According to PBEsol, Cd2Zn2SSe3 (P3m1) (remark: doubtful) has a relative permittivity εr (electronic contribution, averaged over directions) of 7.209, an orientation-averaged phonon thermal conductivity at 300 K of 5.398 W/m·K, a κL perpendicular to c at 300 K of 6.072 W/m·K, a lattice thermal conductivity κL along c at 300 K of 4.049 W/m·K, a lattice thermal conductivity (κxx + κyy + κzz)/3 at 300 K with one isotope per element of 5.571 W/m·K and a long-wavelength refractive index n∞ averaged over polarisation directions of 2.685. According to r²SCAN, CaPbGa2O5 (Cm) has a relative permittivity εr (electronic contribution, averaged over directions) of 4.638 and a long-wavelength refractive index n∞ averaged over polarisation directions of 2.154. At the PBEsol level, NaSbTe2 (R3m) (remark: doubtful) shows a relative permittivity εr (electronic contribution, averaged over directions) of 16.43 and a long-wavelength refractive index n∞ averaged over polarisation directions of 4.054. According to r²SCAN, Ag4Cl3Br (I-42m) (under uniaxial strain of +0.75% in the [001] direction) has a relative permittivity εr (electronic contribution, averaged over directions) of 3.638 and a long-wavelength refractive index n∞ averaged over polarisation directions of 1.907. At the PBEsol level, SrMg4S3O2 (Cm) shows a relative permittivity εr (electronic contribution, averaged over directions) of 4.874 and a long-wavelength refractive index n∞ averaged over polarisation directions of 2.208. At the PBEsol level, CuAl3As2Se2 (P-4m2) (remark: doubtful) shows a relative permittivity εr (electronic contribution, averaged over directions) of 9.093 and a long-wavelength refractive index n∞ averaged over polarisation directions of 3.015. At the LDA level, CaTe (P63/mmc) (at 1.5 GPa, started as wurtzite) shows a relative permittivity εr (electronic contribution, averaged over directions) of 5.231, a long-wavelength refractive index n∞ averaged over polarisation directions of 2.287 and an optical anisotropy Δn (ne − no) of 0.288. According to PBEsol, RaO (radium oxide) (P6_3/mmc) has a relative permittivity εr (electronic contribution, averaged over directions) of 4.922, a long-wavelength refractive index n∞ averaged over polarisation directions of 2.219 and an optical anisotropy Δn (ne − no) of 0.026. According to r²SCAN, Rb2Mg2H4ClF (I4/mmm) has a relative permittivity εr (electronic contribution, averaged over directions) of 3.043, a long-wavelength refractive index n∞ averaged over polarisation directions of 1.744 and an optical anisotropy Δn (ne − no) of -0.066.